HISS run on BaMgS2 (Pmmn), (001)-oriented surface, 9.4 Å film finished: conduction band minimum below the vacuum level = 1.70 eV
r2SCAN+rVV10 run on C26H39Cl2N2O4Sc (C2) finished: magnitude of the Sc quadrupole coupling constant = 14.7 MHz, highest zero-field quadrupole resonance frequency of the Sc nuclei = 2.90 MHz, V_zz(Cl) = 3.72 ×10²¹ V/m², EFG asymmetry parameter η at the Cl site = 0.12, magnitude of the Cl quadrupole coupling constant = 7.35 MHz, highest zero-field quadrupole resonance frequency of the Cl nuclei = 3.68 MHz